formula & space group & system & functional & vacuum work function [eV] \\
\hline
TaRh & P2/m & (001) surface, 18.1 Å film & TM & 4.56 \\
CuAg5(001) surface & P4/mmm & Ag-terminated, with Ag, Ag and Cu beneath & r2SCAN & 4.24 \\
EuZnSi(10-10) surface & P63/mmc & ZnSi-terminated, with ZnSi beneath & r2SCAN & 4.50 \\
Nb3Ir & Pm-3n & (100) surface, ending in Nb over Nb2Ir & r2SCAN & 3.82 \\